First-principles data

Mn9Mg3O16 (C2) by PBE+U (remark: another spin order may be lower) -> magnetic moment per formula unit 5.01 μB
HgMoTi2 (P4/mmm) by r2SCAN+rVV10 -> total magnetic moment 0.00 μB per formula unit
AuCrS2O8 (C2/m) by r2SCAN+U -> net magnetic moment 0.00 μB/formula unit
Ga4Co6MoMn (I4/mmm) by r²SCAN (remark: another spin order may be lower) -> magnetic moment 8.81 μB/formula unit
NiGeF6 (R-3) by LDA+U (remark: other calculations of this phase find no net moment) -> magnetic moment 2.0 μB/formula unit
lanthanum zinc titanate (Fm-3m) by r²SCAN -> total spin moment 0.00 μB per formula unit
BaNa2O2 (P-3m1) by r2SCAN+rVV10 -> total magnetic moment per formula unit 0.00 μB
PdMnSi (P-62m) by r²SCAN -> total spin moment 0.00 μB per formula unit
AuCuBr4 (P42/m) by r2SCAN+rVV10 -> net moment per formula unit 0.00 μB
palladium diphosphide (C2/c) by r²SCAN -> magnetic moment per formula unit 0.00 μB
Cu2RhSc (P63mc) by r²SCAN -> total spin moment 0.00 μB per formula unit
CrMn3NaSe5 (Ama2) by r²SCAN -> total magnetic moment per formula unit 0.00 μB
Be4SbTe2I (I-42m) by r2SCAN+rVV10 -> net magnetic moment 0.00 μB/formula unit
PtPu (Cmcm) by PBEsol+SOC (remark: other calculations of this phase find no net moment) -> net moment 4.81 μB/formula unit
Ni2FeF7 (P-1) by r2SCAN+U -> total magnetic moment per formula unit 3.0 μB
Cs3Pt2Ge2Br (F-43m) by r2SCAN+rVV10 -> magnetic moment per formula unit 0.00 μB
Ga3Mn5 (P4/mmm) by r²SCAN -> total spin moment 0.00 μB per formula unit
NiCu2O4 (Pmma) by r²SCAN (remark: the magnetic order is undecided) -> total spin moment per formula unit 1.98 μB
Ag3Co3Fe2 (P4mm) by PBEsol (remark: another spin order may be lower) -> net moment 10.94 μB/formula unit
RbBa4Zr4N8F (I4/mmm) by r²SCAN -> total magnetic moment 0.00 μB per formula unit
HgRb6F12 (R-3) by r²SCAN -> total spin moment per formula unit 2.00 μB
Ga3RuFe2 (P4/mmm) by PBEsol (remark: another spin order may be lower) -> net magnetic moment 1.57 μB per formula unit
FeTeS (P213) by r²SCAN -> total magnetic moment per formula unit 0.00 Bohr magnetons
UGeSe (I4/mmm) by r²SCAN -> total magnetic moment 0.00 μB per formula unit
rock-salt potassium fluoride by r²SCAN -> net magnetic moment 0.00 μB/formula unit
Al3Zr5B (P63/mcm) by r²SCAN -> total magnetic moment 0.00 μB per formula unit
NiZr6Cl15 (Im-3m) by r²SCAN -> total magnetic moment 1.00 μB per formula unit
Sn4ZnFe2 (R-3m) by PBEsol (remark: not the ground state) -> magnetic moment 2.17 μB per formula unit
VTl3Se4 (I-43m) by r²SCAN -> magnetic moment 0.00 μB per formula unit
HfCoO3 (P63mc) by r2SCAN+U (remark: the magnetic order is undecided) -> total magnetic moment 0.00 μB per formula unit
SnPt2Te3 (P-3m1) by r2SCAN+rVV10 -> total spin moment 0.00 μB per formula unit
CdI2-type cobalt(IV) oxide by rev-vdW-DF2 (remark: other calculations of this phase find no net moment) -> net moment 0.66 μB/formula unit